According to hybrid DFT (HSE06), the Nb(i) defect in cubic Ag3NbS4 in P-43m has an E(+/0) - E_VBM of 1.77 eV and an E_CBM - E(+/0) of 0.78 eV.
According to DFT (r2SCAN), tetragonal AsGe3Ir4Sr2 in P-4m2 has a 4s orbital population per As atom (occupied states) of 1.6, an arsenic 4s band centre (filled states only, Fermi level at zero) of -12.02 eV, a 4p orbital population per As atom (occupied states) of 3.5 and an arsenic 4p band centre (filled states only, Fermi level at zero) of -4.50 eV.
According to DFT (r2SCAN), orthorhombic Ca2La in Cmcm has a mean Bader basin volume V_Bader of Ca of 27.4 Å3 and a mean Bader basin volume V_Bader of La of 60.3 Å3.
At the PBEsol+DMFT at 600 K with a fixed double counting level, orthorhombic Cr2Ge3PdTi3 in Amm2 (double counting: fixed, kelvin: 600) shows a magnetic-ion character at the poorer band edge in DMFT, set to 0 if gapless or if a wide band determines the gap of 0.00 %.